Computed values

With r²SCAN, we obtain for Hg2 Rh1 (I4/mmm) a computed E_gap of 0.0 eV. With r2SCAN+rVV10, we obtain for K2NaInP2 (Ibam) a ΔH_f of -0.6 eV per atom.